Computed values

orthorhombic TiCu2 (Cmcm, #63) by PBEsol+DMFT → electronic specific-heat coefficient γ 4.341 mJ/(mol K²)
orthorhombic B3P2Sb (Imm2, #44) by PET-OMAD-S (machine-learned potential) → lowest ω_opt(Γ) (< 0 if imaginary) 169.5 cm⁻¹, mean linear expansion coefficient α at 300 K 3.436 ppm/°C, thermodynamic Grüneisen parameter γth at 300 K 0.695, heat capacity at 300 K under constant pressure 98.52 J/(mol K), entropy at 298.15 K 85.50 J/(mol K)
hexagonal Sc4ZnGeC2 (P-6m2, #187) by r2SCAN meta-GGA → energy above the convex hull 109 meV atom⁻¹, cohesive energy of the solid 5.19 eV atom⁻¹, D(EF) 0.25 per eV per atom, band-structure Sommerfeld coefficient γ_band 4.80 mJ/(mol K²), crystal density 4.21 g/cm3
orthorhombic Ba2Pd6BiP (Pmmn, #59) by r2SCAN meta-GGA → energy above the convex hull 32 meV atom⁻¹, cohesive energy of the solid 4.11 eV atom⁻¹, D(EF) 0.45 per eV per atom, band-structure Sommerfeld coefficient γ_band 10.7 mJ/(mol K²), crystal density 8.48 g/cm3, formation energy with SOC -0.664 eV atom⁻¹
monoclinic Ti3Cr3Si5 (C2/m, #12) by r2SCAN meta-GGA → energy above the convex hull 19 meV atom⁻¹, cohesive energy of the solid 4.90 eV atom⁻¹, D(EF) 0.53 per eV per atom, band-structure Sommerfeld coefficient γ_band 13.8 mJ/(mol K²), crystal density 5.02 g/cm3
monoclinic TlAgV2O6 (C2/c, #15) by r2SCAN meta-GGA → vib. entropy (50 K) 51 J/(mol K), vib. entropy (100 K) 114 J/(mol K), vib. entropy (200 K) 211 J/(mol K), vib. entropy (298 K) 283 J/(mol K), vib. entropy (600 K) 433 J/(mol K), vib. entropy (1000 K) 553 J/(mol K)
hexagonal TiS (P6_3/mmc, #194) by PBEsol+DMFT → electronic specific-heat coefficient γ 4.748 mJ/(mol K²)
rhombohedral ordered BaTe0.5Se0.5 (R-3m, #166) by r2SCAN+rVV10 → vib. entropy (50 K) 17.8 J/(mol K), vib. entropy (100 K) 43.6 J/(mol K), vib. entropy (200 K) 75.6 J/(mol K), vib. entropy (298 K) 95.0 J/(mol K), vib. entropy (600 K) 129.6 J/(mol K), vib. entropy (1000 K) 155.0 J/(mol K)
BiSe2 (C2/m) by r2SCAN+rVV10 → vib. entropy (50 K) 27.6 J/(mol K), vib. entropy (100 K) 61.8 J/(mol K), vib. entropy (200 K) 107.7 J/(mol K), vib. entropy (298 K) 136.2 J/(mol K), vib. entropy (600 K) 187.8 J/(mol K), vib. entropy (1000 K) 225.6 J/(mol K)
orthorhombic NbFe6Al5 (Immm, #71) by r2SCAN meta-GGA → energy above the convex hull 116 meV atom⁻¹, cohesive energy of the solid 4.54 eV atom⁻¹, D(EF) 0.52 per eV per atom, band-structure Sommerfeld coefficient γ_band 14.6 mJ/(mol K²), crystal density 6.08 g/cm3
tetragonal Ca2YW2O8(AsO4) (I4_1/a, #88) by r2SCAN meta-GGA → CV,m at 50 K 52 J/(mol K), CV,m at 100 K 144 J/(mol K), CV,m at 200 K 265 J/(mol K), CV,m at 298 K 331 J/(mol K), CV,m at 600 K 409 J/(mol K), CV,m at 1000 K 434 J/(mol K)
Eu5In2Sb6 (Pbam) by r2SCAN+rVV10 → energy above the convex hull 0.0 meV atom⁻¹, cohesive energy of the solid 3.62 eV atom⁻¹, D(EF) 0.24 per eV per atom, band-structure Sommerfeld coefficient γ_band 7.3 mJ/(mol K²), crystal density 6.97 g/cm3, formation energy with SOC -1.005 eV atom⁻¹ [expt.: density = 6.77 g/cm³ (theoretical density from unit cell)]
tetragonal Zr2VGe2 (P4/mbm, #127) by r2SCAN meta-GGA → energy above the convex hull 55 meV atom⁻¹, cohesive energy of the solid 5.51 eV atom⁻¹, D(EF) 0.57 per eV per atom, band-structure Sommerfeld coefficient γ_band 6.70 mJ/(mol K²), crystal density 7.01 g/cm3
tetragonal SrPtSi3 (I4mm, #107) by r2SCAN, quasi-harmonic to first order, at constant pressure, with the electrons' part, if any → constant-pressure heat capacity Cp at 300 K computed with the r2SCAN functional 117.0 J/(mol K)
monoclinic YScAu6 (C2/m, #12) by r2SCAN meta-GGA → energy above the convex hull 58 meV atom⁻¹, cohesive energy of the solid 4.25 eV atom⁻¹, D(EF) 0.43 per eV per atom, band-structure Sommerfeld coefficient γ_band 8.16 mJ/(mol K²), crystal density 14.41 g/cm3, formation energy with SOC -0.677 eV atom⁻¹
Ag2BiSbTe4 (I-4m2) by r2SCAN+rVV10 → energy above the convex hull 57 meV atom⁻¹, cohesive energy of the solid 2.81 eV atom⁻¹, D(EF) 0.22 per eV per atom, band-structure Sommerfeld coefficient γ_band 4.16 mJ/(mol K²), crystal density 7.70 g/cm3, formation energy with SOC -0.080 eV atom⁻¹